We ran r²SCAN on Nd5Si3C (P63/mcm) and found that its interband ε2 (0.5 eV) is 30, its interband ε2 (0.75 eV) is 27, its interband ε2 (1 eV) is 26, its interband ε2 (1.25 eV) is 17, its interband ε2 (1.5 eV) is 16 and its interband ε2 (2 eV) is 15. We ran r²SCAN on MgNi12Ga3 (P4/mmm) and found that its magnetisation is 0.27 T and its spin polarisation at Fermi level is -59 %. When Ni1 O6 Pr2 Zr1 (P21/c) is calculated with r2SCAN+U, the shear modulus is 71.6 GPa, the Young's modulus is 188 GPa, the Poisson ratio is 0.31, the density is 6.74 g/cm³, the hydrostatic bulk modulus is 165 GPa and the universal anisotropy index is 0.13. We ran PET-OMAD-S (machine-learned potential) on Cu1 Mg2 Pt5 (I4/mmm) and found that its elastic constant C44 is 102.7 GPa, its Poisson's ratio (Hill average) is 0.311, its longitudinal speed of sound in a polycrystal is 4.225 km/s, its transverse speed of sound in a polycrystal is 2.212 km/s and its elastic Debye temperature is 301.2 K. We ran r2SCAN+U on Ba1 Mn1 O7 P2 (P21/c) and found that its mean phonon frequency (Ba) is 100 cm-1, its mean phonon frequency (Mn) is 189 cm-1, its mean phonon frequency (P) is 638 cm-1 and its mean phonon frequency (O) is 502 cm-1. When O1 Sn1 (Pmn21) is calculated with r2SCAN with spin–orbit coupling, the undoped conductivity over relaxation time (900 K) is 0.00034 ×10¹⁸ per Ω m s. When amorphous InAlWZnOx (In:Al:W:Zn = 54:25:12:9) is calculated with r2SCAN+rVV10 (remark: a learned potential made the glass), the Cahill-Pohl minimum thermal conductivity at 300 K is 0.90 W/(m K), the Cahill-Pohl minimum thermal conductivity at high temperature is 1.0 W/(m K), the longitudinal speed of sound is 4.85 km/s and the transverse speed of sound is 2.47 km/s. We ran HSE06 with spin–orbit coupling on In5 Sr3 (Cmcm) and found that its undoped Seebeck coefficient (a, 300 K) is 3 μV/K, its undoped Seebeck coefficient (a, 600 K) is 9 μV/K, its undoped Seebeck coefficient (a, 900 K) is 16 μV/K, its undoped Seebeck coefficient (b, 300 K) is 4 μV/K, its undoped Seebeck coefficient (b, 600 K) is 8 μV/K and its undoped Seebeck coefficient (b, 900 K) is 12 μV/K. When Ga1 La2 Pt1(010) (P21/m) (8.6 Å slab) is calculated with r²SCAN, the density of states within about 0.2 eV of the Fermi level is 0.987 states/eV per atom. When B3 Mg1 Ni7 (I41/amd) is calculated with r²SCAN, the resistivity times mean free path along worst axis is 23.0 ×10⁻¹⁶ Ω m². We ran r2SCAN+rVV10 on Nb3 Te6 V1 (P6322) and found that its magnetisation is 0.098 T and its spin polarisation at Fermi level is 63 %. We ran HSE06 on Si1 Te4 Zn2 (I-42m) and found that its theoretical band gap is 2.0 eV. We ran HSE06 on ordered In0.8Al0.2As (I-4m2) and found that its theoretical band gap is 0.8 eV. When Pb4Hf3TiO12 (Pm) is calculated with HSE06, the formation energy is -2.5 eV/atom. When C13H10N2O6S (P-1) is calculated with r2SCAN+rVV10 shifted to the HSE06 gap, the refractive index at 589 nm (at 46° from c) is 1.80, the refractive index at 589 nm (at 24° from b) is 1.88 and the refractive index at 589 nm (at 26° from a) is 2.04. We ran vdW-DF2 on Nb2 S8 Sn1 Zr1 (P3m1) and found that its density of states within about 0.4 eV of the Fermi level is 0.367 states/eV per atom. We ran r2SCAN with HSE06 band edges on Zn on Cu's site in Cu2MoO4 (Fddd) (in the growth that favours it most) (remark: further charges may be stable) and found that its formation energy with Fermi level in mid gap is 1.73 eV. We ran r²SCAN on Cr1 Mo4 (I4/m) and found that its volume is 15 Å³/atom. When Ga2ThBr6 (Pnnm) is calculated with HSE06, the theoretical least direct gap is 3.67 eV, the theoretical band gap with spin-orbit coupling is 3.52 eV and the theoretical least direct gap with spin-orbit coupling is 3.57 eV. When K3 La1 Te6 U2 (C2/m) is calculated with r2SCAN+rVV10, the magnetic moment is 0.0 μB/atom. When La3 N1 O1 S2 (C2/m) (temp. 300 K) is calculated with r²SCAN, the lattice thermal conductivity (a) is 4.6 W/(m K), the lattice thermal conductivity (b) is 7.1 W/(m K) and the lattice thermal conductivity (c) is 3.0 W/(m K). We ran r2SCAN+rVV10 on Cd2 Cl6 Li1 Rb1 (C2/c) and found that its energy above hull is 107 meV/atom, its cohesive energy is 2.96 eV/atom and its density is 3.00 g/cm³. When Cl on O's site in P4ON6 (Pnnm) (in equilibrium with the phases into which the crystal would decompose) is calculated with r2SCAN with HSE06 band edges, the formation energy with Fermi level at valence band top (charge +1) is 0.30 eV, the formation energy with Fermi level at valence band top (charge 0) is 3.03 eV and the formation energy with Fermi level at valence band top (charge -1) is 5.95 eV. We ran r2SCAN+rVV10 on Ag1 Cs2 S6 U2 (C2/m) and found that its site moments (U) is 1.56 μB. We ran HSE06+D3(BJ) on Zn2SiGeSe6 (R3) and found that its hole mass (harmonic mean over directions) is 0.345 m_e and its energy of mixing from ZnGeSe3 and ZnSiSe3 in the R-3 structure is 0.797 meV/atom. When Ir1 Os1 P2 Rb1 (I-4m2) is calculated with r²SCAN, the states at the Fermi level is 0.24 per eV per atom. When a trigonal Zr5Te6(10-11)/zinc-blende ZnTe(110) Schottky contact is calculated with r2SCAN+rVV10 with HSE06 band edges (remark: this method failed a lab check: a barrier's change between two metals on one substrate), the electron barrier is 0.652 eV and the hole barrier is 1.38 eV. We ran BEEF-vdW on the (100) surface of LaZn3Si (I4mm) (8.3 Å film) (remark: doubtful: it includes the strain energy of another functional's geometry) and found that its surface energy is 1.1 J/m2. We ran r2SCAN+rVV10 on R-3m RbPrSe2(10-14) on F-43m ScNiBi(110) and found that its work of separation is 0.70 J/m², its shortest distance across is 2.71 Å and its interface dipole is -0.69 eV. We ran MACE-MPA-0 (machine-learned potential) on Ca2 Cl3 O2 (C2/m) (-3% uniaxial deformation along [100]) (remark: doubtful: it relaxed to a cell whose proportions differ from the given one's by over 8%) and found that its volume is 22 Å³/atom. We ran r²SCAN on Cu1 Fe1 Rh2 (Fm-3m) and found that its plasma frequency is 3.02 eV, its rms Fermi velocity is 2.50 ×10⁵ m/s and its resistivity times mean free path is 15.6 ×10⁻¹⁶ Ω m². When Ti4MoCo5 (P4/mmm) is calculated with r²SCAN, the reflectance (450 nm) is 55 %, the reflectance (550 nm) is 50 %, the reflectance (633 nm) is 51 % and the reflectance (650 nm) is 51 %.